First-principles data

We ran r2SCAN+rVV10 on Cs2PdI2Br4 (I4/mmm, #139) and found that its net magnetic moment is 0.00 μB/formula unit.
When V2O5 (Pmmn) is calculated with HSE06, the net magnetic moment is 0.00 μB/formula unit.
When Ba2Zn (I4/mmm, #139) is calculated with r2SCAN+rVV10, the net magnetic moment is 0.00 μB/formula unit.
When Mn7Br13 (P1, #1) is calculated with r2SCAN+U+rVV10, the net magnetic moment is 24.0 μB/formula unit.
We ran r²SCAN on KSrBi2O6 (P21/m, #11) and found that its net magnetic moment is 0.00 μB/formula unit.
We ran optB86b-vdW on InIrS3 (R3m, #160) and found that its net magnetic moment is 0.00 μB/formula unit.
When NbMoSeTe3 (P3m1, #156) is calculated with N12-SX (remark: another spin order may be lower), the net magnetic moment is 0.51 μB/formula unit.
We ran r2SCAN+rVV10 on In24RhAs7Se24 (Cm, #8) and found that its net magnetic moment is 0.00 μB/formula unit.